DFT results

Calculations on HfTi2C2 (hafnium titanium carbide) (R-3m, #166) with r²SCAN yield a unscreened plasma energy of free electrons of 3.29 eV, a least unscreened plasma energy over polarisations of 2.79 eV, a lowest plasmon of 9.20 eV, a sunlight absorbed by an opaque piece of 51 %, a daylight through a 10 nm film of 30 % and a width of hyperbolic range of 0.00 eV.
Calculations on Ba2InO3Br (P4/nmm, #129) with r²SCAN yield a gap slope with pressure of 58.5 meV/GPa, a calculated gap slope with log volume of -2.93 eV and a hydrostatic bulk modulus of 50.1 GPa.
With r²SCAN, we obtain for Ti2Nb4Si3C3 (C2/c, #15) an electrons per atom (filled shells, Ti 3d) of 2.9, a band centre from the Fermi level (filled shells, Ti 3d) of -2.83 eV, an electrons per atom (filled shells, Nb 4d) of 4.2, a band centre from the Fermi level (filled shells, Nb 4d) of -3.43 eV, an electrons per atom (filled shells, Si 3p) of 2.8 and a band centre from the Fermi level (filled shells, Si 3p) of -3.43 eV.
With r2SCAN with HSE06 band edges, we obtain for Y/3C-SiC (100) (remark: this method failed its lab check) an electron barrier of 0.50 eV and a hole barrier of 1.73 eV.
Calculations on Sc2MnGeC (P4/mmm) with r²SCAN yield a volume of 16 Å³/atom.
Calculations on PtAg2Ga8 intermetallic (C2/m, #12) with r²SCAN yield a volume of 18 Å³/atom.
Calculations on LiSr2TaN3F (Pbca, #61) with r2SCAN shifted to the HSE06 gap yield a refractive index at long wavelengths of 2.14, an electronic permittivity of 4.59, a refractive index at 589 nm of 2.22, a birefringence at long wavelengths of 0.041, a birefringence at 589 nm of 0.043 and a Abbe number of 21.
With PBEsol+DMFT, we obtain for Mo2W2S7Te (P3m1) a largest lasting moment of a d shell in the paramagnet of 0.066 μB and a largest instantaneous moment of a d shell of 1.749 μB.
Calculations on Rb3GePSe7 (P-1, #2) with r2SCAN with spin–orbit coupling yield a valence spin splitting of 0.00 meV, a valence spin splitting coefficient α of 0.00 eV Å, a conduction spin splitting of 0.00 meV and a conduction spin splitting coefficient α of 0.00 eV Å.
Calculations on Rb6MgS4 (rubidium magnesium sulfide) (P63mc, #186) with r2SCAN+rVV10 yield a mean phonon frequency (Rb) of 76 cm-1, a mean phonon frequency (Mg) of 254 cm-1 and a mean phonon frequency (S) of 175 cm-1.
Calculations on Nb2Se3 (10-1) grown on Cu2SnTe3 (010) with r2SCAN+rVV10 yield a work of separation of 0.29 J/m², a shortest distance across of 2.63 Å and a contact potential of 0.31 eV.
Calculations on Sc2TiO5 (scandium titanium oxide) (Cmc21, #36) with r²SCAN yield a field gradient Vzz (Ti) of 1.98 ×10²¹ V/m², a field gradient's asymmetry (Ti) of 0.77, a quadrupole coupling size (Ti) of 11.8 MHz and a highest NQR line (Ti) of 2.37 MHz.
Calculations on Rb3K2ReO6 (rubidium potassium rhenium oxide) (C2/m, #12) with r²SCAN yield a quadrupole coupling size (Re) of 23.6 MHz and a highest NQR line (Re) of 6.96 MHz.
With r²SCAN, we obtain for ZrAs2 (zirconium diarsenide) (P4/nmm, #129) a shear modulus of 52.3 GPa, a Young's modulus of 137 GPa, a Poisson ratio of 0.31, a density of 6.92 g/cm³, a hydrostatic bulk modulus of 118 GPa and a universal anisotropy index of 1.4.
Calculations on Sr3Al2As4 (strontium aluminum arsenide) (C2/c, #15) with HSE06 with spin–orbit coupling yield a undoped Seebeck coefficient (900 K) of 271 μV/K.
Calculations on Y2Pd4InAl (P-3m1) with r²SCAN yield a calculated band gap of 0.0 eV.
With r2SCAN+rVV10, we obtain for C12H16OSe2 (P-1, #2) a formation energy of -0.1 eV/atom.
With r2SCAN with HSE06 band edges, we obtain for interstitial Al in zinc-blende GeSi (F-43m) a transition level above valence band (+1/0) of 1.07 eV and a transition level below conduction band (+1/0) of 0.02 eV.
Calculations on VReFe4 intermetallic (F-43m, #216) (-1% biaxial strain in the (001) plane) with PBEsol yield a volume of 11 Å³/atom.
Calculations on BaAuSeF (Cmme) with r²SCAN yield a bulk modulus of 50 GPa.
With LDA, we obtain for the (100) surface of Ti2VSi2 (titanium vanadium silicide) (P4/mbm, #127) (12.9 Å film) a density of states within about 0.2 eV of the Fermi level of 0.932 states/eV per atom, a spin polarisation near the Fermi level of -0.92 % and a largest spin moment on one atom of 0.414 μB.
With r²SCAN, we obtain for ZrTaC2 (zirconium tantalum carbide) (R-3m, #166) a colour CIELAB (L*) of 58, a colour CIELAB (a*) of 5, a colour CIELAB (b*) of -10 and a colour CIELAB (C*) of 11.
Calculations on a vacancy on the silicon sublattice (VSi) in sinoite (disilicon dinitride oxide) with PBE0 (remark: the host may rearrange around v_Si(-2); v_Si can rearrange into a lower defect) yield a transition level above valence band (0/-2) of 3.05 eV.
Calculations on a gadolinium-on-copper substitution (GdCu) in wurtz-stannite Cu2MgSiSe4 with HSE06 (remark: further charges may be stable; 4f levels left out) yield a transition level above valence band (+2/0) of 1.32 eV, a transition level below conduction band (+2/0) of 0.86 eV, a transition level above valence band (0/-2) of 1.93 eV and a transition level below conduction band (0/-2) of 0.25 eV.